Calculated properties

formula; space group; functional; remark; result; observed
Co2MnS4; P4122; r2SCAN meta-GGA; -; "ΔE_hull 30 meV atom⁻¹; cohesive energy 4.16 eV/atom; density of states at the Fermi level 0.32 per eV per atom; bare electronic specific heat coefficient γ 5.32 mJ/(mol K²); ρ_calc 4.47 g/cm^3"; -
CoIrP; F-43m; r2SCAN meta-GGA; -; "ΔE_hull 0.0 meV atom⁻¹; cohesive energy 5.55 eV/atom; density of states at the Fermi level 0.35 per eV per atom; bare electronic specific heat coefficient γ 2.46 mJ/(mol K²); ρ_calc 12.24 g/cm^3; E_form (SOC) -0.461 eV/atom"; -
CuGaTiSe3; Cmcm; r2SCAN meta-GGA; -; "ΔE_hull 168 meV atom⁻¹; cohesive energy 3.88 eV/atom; density of states at the Fermi level 0.07 per eV per atom; bare electronic specific heat coefficient γ 1.02 mJ/(mol K²); ρ_calc 5.68 g/cm^3"; -
PrOs2; P63/mmc; r2SCAN meta-GGA; 4f levels left out; "ΔE_hull 9 meV atom⁻¹; density of states at the Fermi level 0.97 per eV per atom; bare electronic specific heat coefficient γ 6.87 mJ/(mol K²); ρ_calc 15.21 g/cm^3; E_form (SOC) -0.112 eV/atom"; -
CaMg9Zn2; I41/amd; r2SCAN meta-GGA; -; "ΔE_hull 11 meV atom⁻¹; cohesive energy 1.77 eV/atom; density of states at the Fermi level 0.33 per eV per atom; bare electronic specific heat coefficient γ 9.5 mJ/(mol K²); ρ_calc 2.39 g/cm^3"; -
Cs4PaNp3S12; Im-3m; r2SCAN+rVV10; -; "ΔE_hull 56 meV atom⁻¹; cohesive energy 4.70 eV/atom; density of states at the Fermi level 0.21 per eV per atom; bare electronic specific heat coefficient γ 10.0 mJ/(mol K²); ρ_calc 5.40 g/cm^3; E_form (SOC) -1.626 eV/atom"; -
MoSi2-type Au2Al; I4/mmm; r2SCAN meta-GGA; -; "ΔE_hull 14 meV atom⁻¹; cohesive energy 3.79 eV/atom; density of states at the Fermi level 0.22 per eV per atom; bare electronic specific heat coefficient γ 1.56 mJ/(mol K²); ρ_calc 14.23 g/cm^3; E_form (SOC) -0.326 eV/atom"; Au2Al (γ): formation enthalpy -104.7 kJ/mol
LaNb2Ga4; I4/mmm; r2SCAN meta-GGA; -; "ΔE_hull 115 meV atom⁻¹; cohesive energy 4.50 eV/atom; density of states at the Fermi level 0.58 per eV per atom; bare electronic specific heat coefficient γ 9.59 mJ/(mol K²); ρ_calc 7.57 g/cm^3"; -